- As3Lu3MgTe in P4/nmm, tetragonal, element: As: r2SCAN meta-GGA average As 3d5/2 screening shift 0.39 eV